Simulation summary

crystal & space group & case & theory & remark & result \\
\hline
Sr2SnO4 & Cmce & -1% biaxial strain in the (100) plane & rigid-ion Morse (force field) & doubtful & lowest optical phonon at the zone centre (negative if imaginary) 86.34 cm⁻¹ \\
LiNbIrIn & F-43m, #216 & - & DFT (PBEsol) & - & lowest optical phonon at the zone centre (negative if imaginary) 171.0 cm⁻¹; birefringence (extraordinary less ordinary index) 0.000 \\
Cd3SSeTe & P3m1, no. 156 & - & DFT (PBEsol) & - & lowest optical phonon at the zone centre (negative if imaginary) 48.00 cm⁻¹ \\
La3Li3Bi4 & I-43d & - & MACE-MPA-0 (machine-learned potential) & - & lowest optical phonon at the zone centre (negative if imaginary) 54.48 cm⁻¹ \\
In$_{2}$AlAs$_{2}$Bi & Cm, #8 & same cell size and shape as In$_{2}$AlAs$_{2}$Sb & DFT (r2SCAN) & - & lowest optical phonon at the zone centre (negative if imaginary) 33.63 cm⁻¹ \\
MnCo$_{2}$Pt & P4/mmm, #123 & - & DFT (r2SCAN) & - & lowest optical phonon at the zone centre (negative if imaginary) 139.7 cm⁻¹ \\
GaIn$_{4}$As$_{3}$Bi$_{2}$ & R3m, #160 & same cell size and shape as GaIn$_{4}$As$_{3}$Sb$_{2}$ & DFT (r2SCAN) & - & lowest optical phonon at the zone centre (negative if imaginary) 19.45 cm⁻¹ \\
Ca$_{2}$LaTaO$_{6}$ & C2/m, #12 & [100]–[010] shear strain: +1.12% & DFT (r2SCAN) & - & lowest optical phonon at the zone centre (negative if imaginary) -37.05 cm⁻¹; mean electronic relative permittivity 4.116; long-wavelength refractive index (mean over directions) 2.029 \\